Simulation summary

NbHfS4 (P2/m)
functional: r2SCAN+rVV10
free-carrier plasma energy without interband screening: 3.28 eV
minimum unscreened plasma energy over polarizations: 1.34 eV
lowest plasmon energy ħω_pl: 1.20 eV
photon-energy span of the clear window above the plasmon: 0.02 eV
solar absorptance α_s (opaque): 66 %
daylight transmittance of a 10 nm film: 44 %

Sn3Zr5B (P6_3/mcm)
functional: r2SCAN meta-GGA
free-carrier plasma energy without interband screening: 2.71 eV
minimum unscreened plasma energy over polarizations: 1.90 eV
lowest plasmon energy ħω_pl: 17.04 eV
solar absorptance α_s (opaque): 49 %
daylight transmittance of a 10 nm film: 21 %
spectral width of the indefinite-permittivity range: 0.00 eV

Ga16Mg13 (I-43m)
functional: r2SCAN meta-GGA
free-carrier plasma energy without interband screening: 3.93 eV
lowest plasmon energy ħω_pl: 13.14 eV
plasmonic quality factor −ε_1/ε_2 at 633 nm: 1.1
solar absorptance α_s (opaque): 19 %
daylight transmittance of a 10 nm film: 9 %
mean imaginary dielectric constant ε₂ due to interband transitions at wavelengths of 800 to 2500 nm: 110

CuZr2Sc (P4mm)
functional: r2SCAN meta-GGA
free-carrier plasma energy without interband screening: 3.16 eV
minimum unscreened plasma energy over polarizations: 2.84 eV
lowest plasmon energy ħω_pl: 14.76 eV
plasmonic quality factor −ε_1/ε_2 at 633 nm: 0.29
solar absorptance α_s (opaque): 38 %
daylight transmittance of a 10 nm film: 26 %

BiY5Se4 (C2/m)
functional: r2SCAN+rVV10
free-carrier plasma energy without interband screening: 4.18 eV
minimum unscreened plasma energy over polarizations: 3.56 eV
lowest plasmon energy ħω_pl: 16.75 eV
plasmonic quality factor −ε_1/ε_2 at 633 nm: 0.17
solar absorptance α_s (opaque): 46 %
daylight transmittance of a 10 nm film: 68 %

Al6Ga3Co2Ba (P6/mmm)
functional: r2SCAN meta-GGA
free-carrier plasma energy without interband screening: 3.34 eV
minimum unscreened plasma energy over polarizations: 2.81 eV
lowest plasmon energy ħω_pl: 13.43 eV
plasmonic quality factor −ε_1/ε_2 at 633 nm: 0.02
solar absorptance α_s (opaque): 44 %
daylight transmittance of a 10 nm film: 19 %

Al2ZrGe2 (Cmcm)
functional: r2SCAN meta-GGA
free-carrier plasma energy without interband screening: 4.84 eV
minimum unscreened plasma energy over polarizations: 3.32 eV
lowest plasmon energy ħω_pl: 17.24 eV
solar absorptance α_s (opaque): 37 %
daylight transmittance of a 10 nm film: 11 %
spectral width of the indefinite-permittivity range: 0.00 eV

AlGaCo2Fe2Mn2 (P-4m2)
functional: r2SCAN meta-GGA
free-carrier plasma energy without interband screening: 3.23 eV
lowest plasmon energy ħω_pl: 16.48 eV
solar absorptance α_s (opaque): 46 %
daylight transmittance of a 10 nm film: 19 %
spectral width of the indefinite-permittivity range: 0.00 eV
mean imaginary dielectric constant ε₂ due to interband transitions at wavelengths of 800 to 2500 nm: 21

BiIn7Mg4 (C2/m)
functional: r2SCAN meta-GGA
free-carrier plasma energy without interband screening: 6.26 eV
minimum unscreened plasma energy over polarizations: 5.41 eV
lowest plasmon energy ħω_pl: 11.27 eV
plasmonic quality factor −ε_1/ε_2 at 633 nm: 1.4
solar absorptance α_s (opaque): 16 %
daylight transmittance of a 10 nm film: 13 %

GaAuPd2 (P4/mmm)
functional: r2SCAN meta-GGA
free-carrier plasma energy without interband screening: 6.57 eV
minimum unscreened plasma energy over polarizations: 6.23 eV
plasmonic quality factor −ε_1/ε_2 at 633 nm: 0.60
solar absorptance α_s (opaque): 32 %
daylight transmittance of a 10 nm film: 34 %
spectral width of the indefinite-permittivity range: 0.00 eV

TiFe2Sb (Fm-3m)
functional: r2SCAN meta-GGA
free-carrier plasma energy without interband screening: 3.49 eV
lowest plasmon energy ħω_pl: 19.58 eV
solar absorptance α_s (opaque): 48 %
daylight transmittance of a 10 nm film: 21 %
mean imaginary dielectric constant ε₂ due to interband transitions at wavelengths of 800 to 2500 nm: 22

Cu2Sr (C2/m)
functional: r2SCAN meta-GGA
free-carrier plasma energy without interband screening: 4.36 eV
minimum unscreened plasma energy over polarizations: 3.17 eV
lowest plasmon energy ħω_pl: 7.33 eV
plasmonic quality factor −ε_1/ε_2 at 633 nm: 0.65
solar absorptance α_s (opaque): 37 %
daylight transmittance of a 10 nm film: 39 %

Ga2Ni9Mn (P4/mmm)
functional: r2SCAN meta-GGA
free-carrier plasma energy without interband screening: 4.39 eV
minimum unscreened plasma energy over polarizations: 4.07 eV
lowest plasmon energy ħω_pl: 13.14 eV
plasmonic quality factor −ε_1/ε_2 at 633 nm: 0.39
solar absorptance α_s (opaque): 34 %
daylight transmittance of a 10 nm film: 20 %

GaPd9La2 (Cmmm)
functional: r2SCAN meta-GGA
free-carrier plasma energy without interband screening: 3.59 eV
minimum unscreened plasma energy over polarizations: 3.03 eV
lowest plasmon energy ħω_pl: 9.71 eV
plasmonic quality factor −ε_1/ε_2 at 633 nm: 0.20
solar absorptance α_s (opaque): 40 %
daylight transmittance of a 10 nm film: 23 %

CaNi2Sn2 (I4/mmm)
functional: r2SCAN meta-GGA
free-carrier plasma energy without interband screening: 5.26 eV
minimum unscreened plasma energy over polarizations: 5.18 eV
lowest plasmon energy ħω_pl: 13.68 eV
solar absorptance α_s (opaque): 43 %
daylight transmittance of a 10 nm film: 42 %
spectral width of the indefinite-permittivity range: 0.00 eV

Au6Zn12Ga (R-3)
functional: r2SCAN meta-GGA
free-carrier plasma energy without interband screening: 5.09 eV
minimum unscreened plasma energy over polarizations: 4.65 eV
lowest plasmon energy ħω_pl: 10.37 eV
plasmonic quality factor −ε_1/ε_2 at 633 nm: 0.42
solar absorptance α_s (opaque): 27 %
daylight transmittance of a 10 nm film: 12 %